Task: estimate the DFT-PBEsol result for RuAu5 (space group C2/m).
Answer: unit-cell volume (12 atoms) 196.8 Å³

Q: What does PET-OMat-S (machine-learned potential) give for orthorhombic Hf₃TiSn₂ (space group Fmm2)?
A: The unit-cell volume (24 atoms) is 520.7 Å³.

Q: What does DFT-r2SCAN give for monoclinic Cd₃TeS₂ (space group C2)?
A: The unit-cell volume is 601.0 Å³ and the number of formula units Z is 4.

Task: estimate the DFT-r2SCAN result for orthorhombic NaLiY₂Te₄ (space group Imma).
Answer: unit-cell volume 972.2 Å³, number of formula units Z 4 and volume per atom 30.38 Å³

Task: estimate the rSCAN result for BaSc2ZrO6 (space group P4/mmm).
Answer: unit-cell volume 129.1 Å³, number of formula units Z 1 and volume per atom 12.91 Å³

Q: What does DFT-r2SCAN give for HgZnGa3As3Se2 (space group P1)?
A: The unit-cell volume is 717.6 Å³ and the number of atoms in the cell is 30.

Q: What does HSE06+D3 give for AuS2Cl (space group C2221)?
A: The unit-cell volume is 403.2 Å³ and the number of atoms in the cell is 16.

Q: What does DFT (LDA) give for rock-salt AgCl (space group Fm-3m)?
A: The unit-cell volume (8 atoms) is 153.9 Å³ and the volume per atom is 19.24 Å³.

Q: What does DFT-r2SCAN give for orthorhombic Ti₅Sb (space group Cmmm)?
A: The unit-cell volume is 212.2 Å³ and the number of atoms in the cell is 12.

Q: What does PET-OMat-S+D3(BJ) (machine-learned potential) give for hexagonal TiSiC₂ (space group P6₃mc)?
A: The unit-cell volume is 92.91 Å³ and the number of formula units Z is 2.

Q: What does r2SCAN+rVV10 give for orthorhombic yttrium monoaluminate?
A: The unit-cell volume is 202.2 Å³ and the number of atoms in the cell is 20.

Task: estimate the DFT-r2SCAN result for cubic gadolinium zirconate (space group Fd3̄m).
Answer: unit-cell volume 1182 Å³ and number of formula units Z 8

Task: estimate the PET-MAD-S 1.6 (machine-learned potential) result for orthorhombic Ga₃SbN₂ (space group Cmc2₁).
Answer: unit-cell volume (Z = 4) 375.0 Å³

Q: What does r2SCAN+U give for orthorhombic Bi₂FeO₂F₄ (space group Cmce)?
A: The unit-cell volume is 478.4 Å³, the number of formula units Z is 4 and the volume per atom is 13.29 Å³.

Q: What does DFT-r2SCAN give for CsNa2P (space group R3m)?
A: The unit-cell volume (hexagonal axes) is 419.0 Å³ and the number of formula units Z is 3.

Q: What does DFT-r2SCAN give for Ba2PtIn (space group Amm2)?
A: The unit-cell volume is 282.2 Å³ and the number of atoms in the cell is 8.